Calculated properties

Crystal & Space group & System & Method & Remark & Result & experiment \\
\hline
tetragonal Pd$_3$Pt & I4/mmm, #139 & - & r2SCAN meta-GGA & - & crystal density 14.2 g cm⁻³ & - \\
monoclinic In$_2$P$_2$O$_7$ & P2$_1$/c, #14 & - & HSE06 hybrid DFT & - & optical permittivity ε$_{opt}$ 2.99; refractive index (RI) 1.73; birefringence magnitude 0.011; reflectance R (hν < E$_g$) 0.071; electronic polarizability 15.4 Å³ per formula unit & - \\
monoclinic Tb$_6$IrSe$_5$ & C2/m, #12 & - & r2SCAN meta-GGA & - & V/N 25 Å^3/atom & - \\
rhombohedral UGeCl$_6$ & R$\bar{3}$, #148 & - & r²SCAN+U & - & principal component of the electric field gradient at the germanium site -0.112 ×10²¹ V/m²; quadrupole asymmetry parameter for germanium 0.00; absolute value of the nuclear quadrupole coupling constant of germanium 0.530 MHz; highest Ge NQR frequency 0.088 MHz; principal component of the electric field gradient at the chlorine site 8.89 ×10²¹ V/m²; quadrupole asymmetry parameter for chlorine 0.35 & - \\
orthorhombic VWIr$_2$ & Cmmm, #65 & - & r2SCAN meta-GGA & - & plasma energy ħω_p 6.75 eV; √⟨v_F²⟩ 5.86 ×10⁵ m/s; ρλ 6.99 ×10⁻¹⁶ Ω m²; lowest plasma frequency ω$_p$ 6.31 eV; largest principal plasma frequency 7.05 eV; ρ × λ (best axis) 6.13 ×10⁻¹⁶ Ω m² & - \\
CaZr2TeO8 & Cmmm & Te on Zr's site & HSE06 hybrid DFT & further charges may be stable & (0/+2) transition level above the valence band 2.04 eV; (0/+2) transition level below the conduction band 1.90 eV & - \\
monoclinic TiGeO$_4$ & P2$_1$/c, #14 & Ge-on-Ti antisite defect (GeTi) & r²SCAN with HSE06 band edges & Its formation energy is below zero at every Fermi level, so either the crystal takes up this defect in bulk, or a competing phase that would limit it isn't listed & unpaired-spin count for q = +1 1; unpaired-spin count for q = 0 0.00 & - \\
orthorhombic La$_2$Al$_3$Sn$_3$ & Pmmm, #47 & - & r2SCAN meta-GGA & - & principal component of the electric field gradient at the lanthanum site 1.87 ×10²¹ V/m²; quadrupole asymmetry parameter for lanthanum 0.77; absolute value of the nuclear quadrupole coupling constant of lanthanum 9.32 MHz; highest La NQR frequency 1.87 MHz & - \\
tetragonal CaAl$_2$Te$_4$ & P4/nbm, #125 & - & r²SCAN+rVV10 and r²SCAN & - & wavenumber of the most intense infrared band 289 cm^-1; integrated intensity of the strongest infrared absorption band 939 km/mol; total intensity of the IR-active modes 2352 km/mol; highest LO frequency of the IR-active modes 373 cm^-1 & - \\
tetragonal Ba$_2$CuAu$_3$As$_4$ & P$\bar{4}$m2, #115 & - & HSE06 hybrid DFT & - & theoretical fundamental gap including spin–orbit effects 0.00 eV & - \\
rhombohedral Sr$_2$Pd$_3$Sn & R$\bar{3}$m, #166 & - & r2SCAN meta-GGA & - & maximum ρλ over the transport axes 27.3 ×10⁻¹⁶ Ω m² & - \\
M-yttrium orthotantalate & C2/c, #15 & - & HSE06 hybrid DFT & - & softest optical mode frequency at q = 0 (negative if unstable) 116.8 cm^-1 & - \\
cubic Ba$_2$SrWO$_6$ & Fm$\bar{3}$m, #225 & at the lattice parameters of Ba$_2$CaWO$_6$ & DFT (PBEsol) & - & softest optical mode frequency at q = 0 (negative if unstable) -173.3 cm^-1; mean high-frequency relative permittivity 4.588; orientationally averaged refractive index in the long-wavelength limit 2.142; optical birefringence (extraordinary minus ordinary) 0.000 & - \\
orthorhombic SrAl$_2$SiO$_3$N$_2$ & P2$_1$2$_1$2$_1$, #19 & - & HSE06 hybrid DFT & - & theoretical minimum vertical gap between the valence and conduction bands 5.26 eV; theoretical fundamental gap including spin–orbit effects 5.26 eV; crystal density 3.62 g cm⁻³; formation energy ΔE$_{cp}$ relative to the most competing phases 6 meV/atom & density 3.701 g/cm³ (orthorhombic, calculated from lattice parameters) \\
CrB-type scandium monosilicide & Cmcm, #63 & - & vdW-DF-cx & - & formation energy -0.9 eV per atom & - \\
tetragonal HfZnGa$_6$ & P4/mmm, #123 & - & r2SCAN meta-GGA & - & 11 component of the elastic stiffness tensor in Voigt notation 131 GPa; 12 component of the elastic stiffness tensor in Voigt notation 74.9 GPa; 13 component of the elastic stiffness tensor in Voigt notation 60.4 GPa; 33 component of the elastic stiffness tensor in Voigt notation 149 GPa; 44 component of the elastic stiffness tensor in Voigt notation 41.8 GPa; 66 component of the elastic stiffness tensor in Voigt notation 38.5 GPa & - \\
monoclinic CaPdGeO$_5$ & C2/c, #15 & - & r2SCAN meta-GGA & - & theoretical E$_g$ 0.4 eV & - \\
orthorhombic Pd$_2$B & Pnnm, #58 & 300 K & r2SCAN meta-GGA & - & Λ$_{median}$ of heat-carrying phonons 9.7 nm; median v$_g$ of heat-carrying phonons 2.1 km s⁻¹; median relaxation time τ of the heat carriers 4.8 ps & - \\
hexagonal HoCd$_2$ & P6/mmm, #191 & - & r2SCAN meta-GGA & metallic, and in good metals electrons carry most of the heat & ratio of bulk modulus to shear modulus 1.79; longitudinal wave velocity 3.49 km s⁻¹; transverse sound velocity 1.98 km s⁻¹; average elastic wave velocity v$_m$ 2.20 km s⁻¹; T$_{Debye}$ 228 K; κ$_L$,min 0.50 W m⁻¹ K⁻¹ & - \\
RbLi2YBr6 (rubidium lithium yttrium bromide) & R3 & - & r²SCAN+rVV10 shifted to the HSE06 gap & - & refractive index n (λ → ∞) 1.79; optical permittivity ε$_{opt}$ 3.21; refractive index n (λ = 589 nm) 1.83; Δn (long-wavelength limit) 0.003; Δn(589 nm) 0.003; V$_d$ 32 & - \\
AlSiCN & P3m1 & - & r2SCAN meta-GGA & - & bulk modulus B$_0$ 218 GPa & - \\
monoclinic C$_{16}$H$_{13}$BrN$_2$O$_3$ & Cc, #9 & - & r²SCAN+rVV10 & - & CBM effective mass 3.30 m0 & - \\
monoclinic Rb$_4$AgAuP$_2$ & C2/m, #12 & - & r²SCAN+rVV10 & - & V/N 30 Å^3/atom & - \\
LuCu6Ta7O22 & C2 & - & r2SCAN meta-GGA & - & crystal density 8.34 g cm⁻³; formation energy ΔE$_{cp}$ relative to the most competing phases 56 meV/atom; atomisation energy per atom 6.52 eV per atom & - \\